Calculated properties

At the r2SCAN level, PbCaN2 [I-42d] (remark: doubtful) shows an average high-frequency dielectric constant of 7.542 and an orientationally averaged refractive index in the long-wavelength limit of 2.746.

According to PBEsol, NaNbO3 [P4mm] has an average high-frequency dielectric constant of 5.413, an orientationally averaged refractive index in the long-wavelength limit of 2.327 and a birefringence (ne − no) of -0.220.

According to r2SCAN, In4Sr3O9 [R32] has an average high-frequency dielectric constant of 4.020, an orientationally averaged refractive index in the long-wavelength limit of 2.005 and a birefringence (ne − no) of 0.039.

According to PBEsol, GaAlCs2F8 [I4/mmm] has an average high-frequency dielectric constant of 2.334, an orientationally averaged refractive index in the long-wavelength limit of 1.528 and a birefringence (ne − no) of -0.019.

According to r2SCAN+D4, InLuRb2I6 [Fm-3m] has an average high-frequency dielectric constant of 3.863, an orientationally averaged refractive index in the long-wavelength limit of 1.966 and a birefringence (ne − no) of 0.000.

At the r2SCAN+D3(BJ)-ATM level, Ga2Si2S3O3 [P1] (fixed Al2Si2S3O3 cell) shows an average high-frequency dielectric constant of 5.576 and an orientationally averaged refractive index in the long-wavelength limit of 2.361.

According to r2SCAN, Fr6H2BrCl3 [Cm] has an average high-frequency dielectric constant of 2.620 and an orientationally averaged refractive index in the long-wavelength limit of 1.619.

According to PBEsol, RhZnScO4 [Imma] ((100)-plane biaxial strain: +1.5%, cell clamped out of plane) (remark: doubtful) has an average high-frequency dielectric constant of 6.234 and an orientationally averaged refractive index in the long-wavelength limit of 2.497.

At the PBEsol level, LiGaSeS [I212121] shows an average high-frequency dielectric constant of 5.550 and an orientationally averaged refractive index in the long-wavelength limit of 2.356.

According to r2SCAN, Al4S2Te3Se [P1] has an average high-frequency dielectric constant of 5.684 and an orientationally averaged refractive index in the long-wavelength limit of 2.384.

According to PBEsol, HgBaSe2 [Amm2] (ε_[100] = +2%, uniaxial) (remark: doubtful) has an average high-frequency dielectric constant of 8.410 and an orientationally averaged refractive index in the long-wavelength limit of 2.900.

According to r2SCAN+D3(BJ), K2NaH2F [Cm] (+2.4% biaxial strain in the (001) plane) has an average high-frequency dielectric constant of 2.407 and an orientationally averaged refractive index in the long-wavelength limit of 1.552.

At the r2SCAN+D3(BJ)-ATM level, CaNb2O6 [C2/m] (+1% biaxial strain in the (001) plane, other dimensions held) shows an average high-frequency dielectric constant of 3.935 and an orientationally averaged refractive index in the long-wavelength limit of 1.984. Experimentally, unstrained CaNb2O6 (fersmite, Pbcn) has a refractive index of 2.07 (single crystal, least principal value).

At the r2SCAN level, YLaO3 [P2/m] shows an average high-frequency dielectric constant of 4.291 and an orientationally averaged refractive index in the long-wavelength limit of 2.071.

At the PBEsol level, InGaAs2O8 [P-1] (remark: doubtful) shows an average high-frequency dielectric constant of 4.987 and an orientationally averaged refractive index in the long-wavelength limit of 2.233.

At the r2SCAN+D4 level, Zn3LiKO4 [Cm] shows an average high-frequency dielectric constant of 3.662 and an orientationally averaged refractive index in the long-wavelength limit of 1.914.